{"compound": "SrPdCd4", "space_group": "P-6m2", "method": "r2SCAN", "volume of the conventional unit cell [Å³]": 140.6, "number of formula units Z": 1, "volume per atom [Å³]": 23.44}
{"compound": "Li2Ni3TiO8", "space_group": "P2_12_12_1, No. 19", "method": "r²SCAN+U", "volume of the conventional unit cell [Å³]": 539.3, "number of atoms in the cell": 56}
{"compound": "Sc2ZnSiO6", "space_group": "R3, No. 146", "method": "rigid-ion Morse (force field)", "cell volume (hexagonal axes) [Å³]": 313.3, "number of atoms in the cell": 30, "volume per atom [Å³]": 10.44}
{"compound": "HfSn2O4", "space_group": "P42/mbc", "method": "r2SCAN", "cell volume [Å³]": 481.9, "number of atoms in the cell": 28}
{"compound": "α-quartz SiO2", "space_group": "P3221", "method": "Vashishta (force field)", "cell volume V (9 atoms) [Å³]": 113.2}
{"compound": "NiPd2CuAu4", "space_group": "P4/mmm, No. 123", "method": "PBEsol", "cell volume (Z = 1) [Å³]": 119.2}
{"compound": "Ti4Ru4C3N", "space_group": "I4mm, No. 107", "method": "MACE-MPA-0 (machine-learned potential)", "volume of the unit cell [Å³]": 273.4, "number of atoms in the cell": 24}
{"compound": "LaBiO2Cl2", "space_group": "P4mm, No. 99", "method": "r2SCAN", "unit cell volume [Å³]": 115.2, "number of formula units Z": 1}
{"compound": "AuCuAl4", "space_group": "I422, No. 97", "method": "MACE-MPA-0 (machine-learned potential)", "cell volume [Å³]": 196.3, "number of formula units Z": 2}
{"compound": "CrAlF6", "space_group": "R-3, No. 148", "method": "PBEsol+U", "unit cell volume (hexagonal axes) [Å³]": 260.7, "number of formula units Z": 3}
{"compound": "ZrNiGa", "space_group": "P-62m, No. 189", "method": "r2SCAN", "unit cell volume [Å³]": 139.9, "number of atoms in the cell": 9}
{"compound": "Ba3Al3As5", "space_group": "R-3c", "method": "r²SCAN+rVV10", "unit-cell volume (hexagonal axes) [Å³]": 5766, "number of formula units Z": 18, "volume per atom [Å³]": 29.12}